Task: estimate the PBEsol+DMFT result for TiTaCu (P4/nmm).
Answer: electronic heat capacity coefficient γ 6.960 mJ/(mol K²)